crystal	space group	theory	remark	total spin moment [μB/formula unit]
Na2CrO2	Immm	optB88-vdW	another spin order may be lower	3.3
rock-salt PbSe	Fm-3m	PBE	-	0.00
CrC4	P4/mnc	HSE06	doubtful; another spin order may be lower	2.86
MnFe2Pd3Ni6	Pmm2	PBEsol	another spin order may be lower	14.36
Sr2Co2ScN3	#12	r²SCAN	-	0.00
SnGeO4	#13	HSE06	-	0.00
CeTiGe	#139	r²SCAN	-	3.03
Ti5Ru4Cu4	I4/mmm	r²SCAN	-	0.00
CsMn2GeCl8	#147	r²SCAN+U+rVV10	-	9.0
Mo4N3	#139	PBEsol	-	0.00
KFeO3	#146	r²SCAN	-	0.00
Mn3Ru3BAs2	#174	r²SCAN	the magnetic order is undecided	12.77